{"compound": "monoclinic Re2ScO6", "space_group": "P21/c", "method": "DFT-PBE", "volume [Å³ per atom]": 11.4}